Computed values

According to r²SCAN with HSE06 band edges, Cu/Ga2AsP(110) (remark: this method failed a lab check: a barrier's change between two contacts on one III–V crystal; this method failed a lab check: a barrier's change between two nitrides or other such compounds on Si or Ge) has an n-type Schottky barrier height of 1.00 eV and a p-type Schottky barrier height of 0.807 eV.
According to rVV10, C8H8Br4 (P21/c) (under 0.5 GPa) has a hole effective mass (harmonic mean over directions) of 1.403 m_0.
According to DFT-r2SCAN, Sc5Sn3Zr (P63/mcm) has a N(EF) of 0.63 per eV per atom.
At the r²SCAN+rVV10 level, AsFS5 (P1) (remark: without LO-TO splitting) shows a highest Γ-point phonon frequency of 554 1/cm.
At the DFT-HSE06 level, IrK2S2 (Immm) shows a size of the largest magnetic moment inside any iridium atomic sphere of 0.55 Bohr magnetons and a size of the largest magnetic moment inside any sulfur atomic sphere of 0.10 Bohr magnetons.
According to DFT-r2SCAN, Hf2RuAu (P4/mmm) has a PDOS(EF) of hafnium 5d orbitals per eV per atom of Hf of 0.81, a PDOS(EF) of ruthenium 4d orbitals per eV per atom of Ru of 0.28 and a PDOS(EF) of gold 5d orbitals per eV per atom of Au of 0.13.
At the DFT-HSE06 level, Ba4MnO8Ru (Cmmm) shows a computed VBM–CBM gap of 1.88 eV.
At the DFT-HSE06 level, a configurationally random alloy of Ga0.883In0.117N (P63mc) shows a computed band gap with SOC of 2.76 eV and a computed bandgap bowing coefficient b of 1.45 eV.